crystal  space group  functional  result
MgHg2Zn2O5  R3m  r2SCAN  volume of the unit cell (hexagonal axes) 412.3 Å³; number of formula units Z 3
Sc2Co2Si (scandium cobalt silicide)  Immm  MACE-MPA-0 (machine-learned potential)  volume of the unit cell (Z = 2) 150.6 Å³
CaAgAuSi2  I-4m2  r2SCAN  volume of the unit cell (10 atoms) 188.8 Å³
ordered Ge0.375Si0.625  P3m1  Tersoff (force field)  volume of the unit cell 167.6 Å³; number of atoms in the cell 8; volume per atom 20.95 Å³